DFT results

compound; symmetry; theory; highest spin moment in any atom-centred sphere [Bohr magnetons]
Pd2MgF8; C2/m, No. 12; DFT (r2SCAN); 0.54